First-principles data

- SnZnCa8O10 (R-3m): MACE-MPA-0 (machine-learned potential) conventional cell volume (hexagonal axes, Z = 3) 838.3 Å³
- L21 InZrCu2: r2SCAN meta-GGA conventional cell volume 260.5 Å³, number of atoms in the cell 16
- SnSi8C (Cm): MACE-MPA-0 (machine-learned potential) conventional cell volume (20 atoms) 390.5 Å³
- Na2TeSOF4 (Cm): OFR2 conventional cell volume 298.1 Å³, number of formula units Z 2
- Ag2TiCrS4 (P2/m): MACE-MPA-0 (machine-learned potential) conventional cell volume 157.3 Å³, number of formula units Z 1
- HgAu2GeS4 (I-42m): optPBE-vdW conventional cell volume (16 atoms) 383.3 Å³
- PdLaCa2Ba (P4/mmm): r2SCAN meta-GGA conventional cell volume 198.0 Å³, number of atoms in the cell 5
- VSrNO2 (Ima2): HSE06 hybrid DFT conventional cell volume (Z = 4) 238.9 Å³